Computed values

Cu₃(AsO₄)₂ [P-1, no. 2], neutral vacant Cu site (Va_Cu), Wyckoff 1a, (x, y, z) = (0, 0, 0), Cu-rich chemical potentials | DFT-r2SCAN | formation energy 3.6 eV
Ir₅Sn₇ [I4mm, no. 107], neutral vacant Sn site (Va_Sn), 4b site (0, 0.5, 0.09), under Sn-rich conditions | DFT-r2SCAN | formation energy 1.8 eV